At the r2SCAN level, Co₆Mo₂P₃ [Pmmn] shows a volume of 11 Å³/atom.

According to r2SCAN+rVV10, Pt₂Ba₆HI₃ [C2/m] has a volume of 37 Å³/atom.

According to r2SCAN, AlPd₅Ge [P4/mmm] has an absorption of a small sphere in water (400 to 700 nm) of 16 μm²/μm³ and an absorption of a small sphere in water (700 to 1350 nm) of 4.4 μm²/μm³.

At the r2SCAN level, Pd₉WMg₂ [P4/mmm] shows a shear modulus of 66.1 GPa, a Young's modulus of 175 GPa, a Poisson ratio of 0.32, a density of 10.9 g/cm³, a hydrostatic bulk modulus of 163 GPa and a universal anisotropy index of 1.0.